First-principles data

At the r²SCAN level, Co3GaGe2 (space group P6/mmm) shows a unit-cell volume of 82.38 Å³ and a number of formula units Z of 1. According to r²SCAN, Ba6MgLi (space group I4/mmm) has a volume of the conventional unit cell of 879.5 Å³ and a number of atoms in the cell of 16. At the r²SCAN level, Zr3Os2Hg2 (space group R3) shows a unit cell volume (hexagonal axes, 42 atoms) of 804.3 Å³ and a volume per atom of 19.15 Å³. At the rev-vdW-DF2 level, Pb2SnSTe2 (space group Imm2) shows a unit cell volume (12 atoms) of 390.8 Å³. According to r2SCAN+D3(BJ), CsRb3S2 (space group P-4m2) has a volume of the conventional unit cell of 238.9 Å³ and a number of atoms in the cell of 6. According to MACE-MPA-0+D3(BJ) (machine-learned potential), CdI2 (space group R-3m) has a unit cell volume (hexagonal axes, 18 atoms) of 634.1 Å³. According to GGA-PBEsol, Nb2GaC (space group R3m) has a unit cell volume (hexagonal axes, Z = 3) of 169.8 Å³. At the GGA-PBEsol level, Sr3Ca3Hg4 (space group Amm2) shows a conventional cell volume of 645.0 Å³ and a number of formula units Z of 2. According to PET-OMat-S (machine-learned potential), Rh4CoNi5 (space group C2/m) has a unit cell volume (Z = 2) of 244.9 Å³ and a volume per atom of 12.24 Å³. At the vdW-DF-cx level, 3R-ZrCl2 (space group R3m) shows a unit cell volume (hexagonal axes, Z = 3) of 191.4 Å³ and a volume per atom of 21.27 Å³. At the r²SCAN level, KIrV2O8 (space group C2/m) shows a unit cell volume (Z = 2) of 375.6 Å³ and a volume per atom of 15.65 Å³. At the HSEsol level, Hf4W (space group I4/m) shows a unit-cell volume of 207.9 Å³ and a number of formula units Z of 2. At the r²SCAN level, Sr4Y4Mn2Fe3Zr3O24 (space group Cc) shows a cell volume (Z = 4) of 1952 Å³. According to MACE-MPA-0 (machine-learned potential), MoW2H3 (space group Cmcm) has a volume of the unit cell (Z = 4) of 212.6 Å³. At the SevenNet-l3i5 (machine-learned potential) level, YHfN (space group P-6m2) shows a conventional cell volume (6 atoms) of 107.3 Å³. According to HSE06, Y2SbSe (space group R-3m) has a conventional cell volume (hexagonal axes) of 319.2 Å³ and a number of atoms in the cell of 12. At the HSE06 level, PbCd2SSe2 (space group Imm2) shows a unit cell volume of 373.5 Å³ and a number of formula units Z of 2. According to vdW-DF3-opt1, H5NCl2 (space group Imm2) has a unit cell volume (16 atoms) of 213.1 Å³. At the vdW-DF-cx level, KBi2Te4 (space group P4/mmm) shows a volume of the conventional unit cell (Z = 1) of 235.3 Å³ and a volume per atom of 33.62 Å³. At the HSE06 level, CuSiAsTe (space group R3m) shows a unit cell volume (hexagonal axes) of 281.6 Å³ and a number of formula units Z of 3. According to GGA-PBEsol, CrGaNb2O8 (space group C2/m) has a unit cell volume of 298.9 Å³ and a number of formula units Z of 2. According to r²SCAN, SrAuZn (space group Pnma) has a unit cell volume of 283.9 Å³ and a number of atoms in the cell of 12. At the PET-OMat-S (machine-learned potential) level, Zr3IrCoNiAl3 (space group P-6) shows a conventional cell volume (Z = 1) of 147.4 Å³. According to r²SCAN, Ta6C3N (space group R-3) has a conventional cell volume (hexagonal axes, Z = 6) of 759.0 Å³.